Computed values

Q: What does B3LYP give for W5Si3-type pentavanadium trisilicide?
A: The spin moment of V is 0.00 μB.